BiSn5Se7 in Cmcm by r2SCAN+rVV10 → energy above the hull (EAH) 48 meV atom⁻¹, cohesive energy E_c 3.40 eV per atom, N(E_F) 0.37 per eV per atom, unrenormalised electronic heat capacity coefficient 11.2 mJ/(mol K²), theoretical density 6.43 g cm⁻³, spin-orbit-corrected formation energy per atom -0.397 eV per atom